GGA-PBEsol predicts that chromium niobate (CrNbO₄) in #65 has a volume of the conventional unit cell of 127.6 Å³ and a number of atoms in the cell of 12.
r2SCAN meta-GGA predicts that Al₁₂Mn in #204 has a unit cell volume of 414.7 Å³ and a number of atoms in the cell of 26.
r2SCAN meta-GGA predicts that PdCo₅Ti₆ in #71 has a volume of the unit cell (Z = 2) of 331.1 Å³.
r2SCAN+rVV10 gives Sc₂CF₂ in #64 a cell volume of 259.6 Å³ and a number of atoms in the cell of 20.
PET-MAD-S 1.6 (machine-learned potential) predicts that Sc2AlRu3 in P-3m1 has a unit cell volume (6 atoms) of 92.07 Å³.
r2SCAN meta-GGA gives Ga₂MgSe₂Te₂ in #5 a volume of the unit cell of 407.6 Å³ and a number of formula units Z of 2.
r2SCAN+rVV10 predicts that In₂CaSb in #119 has a unit cell volume (Z = 2) of 210.8 Å³.
DFT-LDA gives Rh₃Pt in #65 a volume of the conventional unit cell of 109.2 Å³ and a number of formula units Z of 2.
r2SCAN meta-GGA predicts that RuVP₂ in #26 has a unit cell volume (Z = 2) of 107.6 Å³ and a volume per atom of 13.45 Å³.
GGA-PBEsol gives AgTcF₆ in #148 (remark: doubtful) a unit cell volume (hexagonal axes, Z = 3) of 358.8 Å³ and a volume per atom of 14.95 Å³.
rev-vdW-DF2 predicts that GeSb₂S₄ in #166 has a cell volume (hexagonal axes, Z = 3) of 468.3 Å³.
MACE-MPA-0 (machine-learned potential) gives ZrHfCaBaO₆ in #47 a unit cell volume of 146.1 Å³, a number of formula units Z of 1 and a volume per atom of 14.61 Å³.
PET-MAD-S 1.6 (machine-learned potential) predicts that Sc₂BN₃ in #139 has a unit cell volume of 129.1 Å³ and a number of atoms in the cell of 12.
GGA-PBE gives Ti₂PbSrO₆ in #25 a unit-cell volume of 138.6 Å³ and a number of atoms in the cell of 10.
r2SCAN-L predicts that Zn₂BaAs₂ in #164 has a cell volume V of 120.6 Å³ and a number of atoms in the cell of 5.
PBE0 gives TmBiO3 in R3c a cell volume V (hexagonal axes, 30 atoms) of 470.7 Å³.
HSE06 hybrid DFT predicts that Mo₃Zn₂O₈ in #186 has a unit cell volume of 284.7 Å³ and a number of formula units Z of 2.
r2SCAN meta-GGA predicts that CuMnSi in #8 has a unit cell volume (Z = 4) of 147.2 Å³.
r2SCAN meta-GGA predicts that ZnTa₄ in #11 has a unit-cell volume of 692.4 Å³ and a number of atoms in the cell of 40.
HSE06 hybrid DFT predicts that RuV₃ in #223 has a unit cell volume (8 atoms) of 104.8 Å³.
GGA-PBEsol gives Al₇P₂N₃Sb₂ in #8 a unit cell volume of 473.6 Å³ and a number of atoms in the cell of 28.
PET-OMAD-S (machine-learned potential) gives GaAl2Sb3 in P3m1 a conventional cell volume of 173.6 Å³, a number of atoms in the cell of 6 and a volume per atom of 28.93 Å³.
GGA-PBEsol gives bismuth tantalate (BiTaO₄) in #13 a unit-cell volume of 158.2 Å³, a number of atoms in the cell of 12 and a volume per atom of 13.18 Å³.
GGA-PBEsol predicts that SnNi₄La in #187 has a volume of the conventional unit cell of 94.80 Å³ and a number of atoms in the cell of 6.